First-principles data

According to DFT-r2SCAN, Ba2TaMoN5 (Cmc2_1) has an electron effective mass of 1.40 m0.
According to DFT-PBEsol, WIrCoCu (F-43m) (at 2 GPa) has an electronic density of states near the Fermi level (within about 0.2 eV) of 0.593 states/eV per atom, a Fermi velocity averaged over the Fermi surface of 2.679 10⁵ m/s, a spin polarization ratio near the Fermi energy of 52.06 % and a highest spin magnetic moment among all atomic sites of 0.923 μ_B.